1. tetragonal BaNi<sub>5</sub>Ga<sub>3</sub> (P4/mbm): r2SCAN net moment 0.00 μB/formula unit